Crystal & Symmetry & Method & Cell volume V (Z = 2) [Å³] \\
\hline
Bi2CaO4 & C2/m & HSE06+D3 & 229.5 \\